First-principles data

a (100)-oriented Mg₃MnO₄ surface [Cmmm] was studied in r2SCAN+U, where its E_surf equals 0.97 J m-2.
The (11-20) surface of BaZnMnF6 [P312] (ending in F over F and F) was studied in r2SCAN+U, where its E_surf equals 0.53 J m-2.